DFT-r2SCAN gives the (111) surface of Ba2HfTaO6 [Fm-3m] a surface energy per unit area of 1.46 J/m².